DFT results

Pd2TiGe in I4/mmm, no. 139 / r²SCAN / imaginary part of the interband dielectric function at 0.5 eV 38 / imaginary part of the interband dielectric function at 0.75 eV 38 / imaginary part of the interband dielectric function at 1 eV 50 / imaginary part of the interband dielectric function at 1.25 eV 27 / imaginary part of the interband dielectric function at 1.5 eV 27 / imaginary part of the interband dielectric function at 2 eV 29
CuBe2AlO4 in P-3m1, no. 164 / r2SCAN+U / total magnetic moment per atom 0.00 μB per atom
La3MnC3 in Cmcm / r²SCAN / average spin moment per Mn atom including induced moments 0.71 Bohr magnetons
Cd3Zn5S6Te2 in P3m1, +1.6% biaxial strain in the (0001) plane / r²SCAN / calculated Eg^dir 0.797 eV
Mg2CuAl in P63/mmc / SevenNet-l3i5 (machine-learned potential) / stiffness matrix element C44 22.71 GPa / Hill-averaged Poisson ratio 0.343 / vL (polycrystal) 5.406 km s⁻¹ / transverse acoustic velocity vT in polycrystalline form 2.646 km s⁻¹ / Debye temperature ΘD from the average sound velocity 340.8 K
(100) Ca6Zn5Sn surface in Immm, no. 71, 7.7 Å thick film / HSE (remark: doubtful: it includes the strain energy of another functional's geometry) / E_surf 0.69 J m-2
Sr2Al3Sn in R-3m, no. 166 / MACE-MPA-0 (machine-learned potential) / bulk modulus K 45 GPa
A15 Ta3Au in Pm-3n, no. 223 / r²SCAN / mass density 17.37 g/cm3 / energy relative to competing phases 55 meV/atom / cohesive energy 6.88 eV per atom / D(EF) 1.47 per eV per atom
Sr18Co12O35 in P1, no. 1 / r2SCAN+U / cobalt 3d occupation number per atom 6.9 / cobalt 3d band centre (filled states only, valence band top at zero) -4.63 eV / oxygen 2p occupation number per atom 5.2 / oxygen 2p band centre (filled states only, valence band top at zero) -2.64 eV
Ce3In5 in Cmcm, no. 63 / r²SCAN / unscreened plasma frequency 2.37 eV / Fermi velocity vF (rms) 2.80 ×10⁵ m/s / smallest intraband plasma frequency 2.18 eV / maximum plasma frequency 2.55 eV
(110) Nb2Au3 surface in I4/mmm, no. 139, 6.1 Å thick film / GGA-PBEsol / density of states N(E) averaged over approximately EF ± 0.2 eV 0.816 states/eV per atom
CuAu5In2 in Pbam, no. 55 / r²SCAN / calculated Eg 0.00 eV
V4C3 in R-3m / r²SCAN / vanadium 3d occupation number per atom 3.8 / occupied V 3d band center relative to the Fermi level -3.06 eV / carbon 2p occupation number per atom 3.3 / occupied C 2p band center relative to the Fermi level -4.59 eV
Ag2PbBr4 in C2/m, no. 12 / GGA-PBEsol / lowest optical phonon frequency at Γ (imaginary shown as negative) 12.05 cm-1 / average electronic part of the relative permittivity 4.964 / direction-averaged n(0) 2.228
TiAu3In2 in P4/mmm, no. 123 / HSE / total magnetic moment per atom 0.16 μB per atom
La5GeSe4 in I4/m / r2SCAN+rVV10 / bulk resistivity times mean free path along the axis where the product is largest 20.6 ×10⁻¹⁶ Ω m²
C18H26N4O12Zn in P-1 / r2SCAN with spin–orbit coupling / magnitude of the valence-band spin splitting 0.00 meV / linear-in-k valence-band spin-splitting parameter 0.00 eV Å / spin splitting of the conduction band 0.00 meV / spin-splitting strength α in the conduction band 0.00 eV Å
4H-lead iodide / r2SCAN and r2SCAN+rVV10 / highest infrared-active longitudinal optical mode frequency 125 cm-1
Hf2NiPdCu2Ga2 in P-4m2, no. 115 / r²SCAN / V/N 14.7 A^3/atom
TaPtSi in P63mc, no. 186 / GGA-PBEsol / stiffness matrix element C33 220.6 GPa / stiffness matrix element C44 73.57 GPa / orientationally averaged unscreened plasma frequency 3.684 eV / unscreened plasma energy in the basal plane 3.800 eV / ωp ∥ c 3.441 eV / directionally averaged resistivity–mean free path product 13.29 10⁻¹⁶ Ω m²
W3Ti in P4/mmm, no. 123 / PET-OMAD-S (machine-learned potential) / polycrystalline shear modulus in the Voigt-Reuss-Hill approximation 74.03 GPa / VRH Young's modulus 201.4 GPa / stiffness matrix element C11 339.3 GPa / stiffness matrix element C12 186.9 GPa / stiffness matrix element C13 192.3 GPa / stiffness matrix element C33 346.1 GPa
C9H20Br4ClN in I-4, no. 82 / r2SCAN+rVV10 / formation energy per atom -0.17 eV per atom
Pm-3m KMgF3(100) on Pca21 CoAsS(010) / r2SCAN+rVV10 / W_sep 0.496 J m-2 / shortest film–substrate distance 2.72 angstrom / interfacial dipole shift 0.544 eV
Zn2HgSe2Te in Cm / GGA-PBEsol / polycrystalline shear modulus in the Voigt-Reuss-Hill approximation 21.96 GPa / VRH Young's modulus 58.21 GPa / Hill-averaged Poisson ratio 0.325 / vL (polycrystal) 3.601 km s⁻¹ / transverse acoustic velocity vT in polycrystalline form 1.833 km s⁻¹